{"compound": "tetragonal B₃N₂P", "space_group": "I4̄m2, no. 119", "system": "+1.5% (110) biaxial strain, out-of-plane dimension fixed", "method": "GFN1-xTB (tight binding)", "calculated E_gap [eV]": 3.0}
{"compound": "GaSBr", "space_group": "Pmn21", "method": "HISS", "calculated E_gap [eV]": 3.9}
{"compound": "monoclinic Ta₃Ir₁₂Ge₂", "space_group": "Cm, no. 8", "method": "DFT-r2SCAN", "calculated E_gap [eV]": 0.0}
{"compound": "trigonal PdPtNiTe₆", "space_group": "P312, no. 149", "method": "HSEsol", "calculated E_gap [eV]": 0.0}
{"compound": "triclinic SrVMoO₆", "space_group": "P1, no. 1", "method": "DFT-HSE06", "calculated E_gap [eV]": 2.6}
{"compound": "GaTeS3", "space_group": "P21/c", "method": "DFT-HSE06", "calculated E_gap [eV]": 0.7}
{"compound": "hexagonal La₅Si₃P", "space_group": "P6₃/mcm, no. 193", "method": "DFT-HSE06", "calculated E_gap [eV]": 0.0}
{"compound": "trigonal In₃Ga₃P₂As₄", "space_group": "P3m1, no. 156", "method": "DFT-HSE06", "calculated E_gap [eV]": 0.8}
{"compound": "monoclinic Hg₄NiF₁₀", "space_group": "C2/m, no. 12", "method": "DFT-HSE06", "calculated E_gap [eV]": 2.3}
{"compound": "orthorhombic BiIn₂Se₄", "space_group": "Imma, no. 74", "method": "r²SCAN+rVV10", "calculated E_gap [eV]": 0.0}
{"compound": "monoclinic Sc(OH)₂Cl", "space_group": "P2₁/m, no. 11", "method": "DFT-HSE06", "calculated E_gap [eV]": 5.1}
{"compound": "rhombohedral NbMoS₄", "space_group": "R3m, no. 160", "system": "applied [112̄0]–[11̄00] shear of +4.5%", "method": "HSE06+D3(BJ)", "calculated E_gap [eV]": 0.0}